Computed values

With a learned potential, in random cells that it relaxed and DFT didn't, we obtain for As8 Mo3 Te8 W1 [P3m1] (pair: Mo W) a MLIP ordering energy (MLIP-relaxed cells, no DFT relaxation) of 0.0 meV atom⁻¹.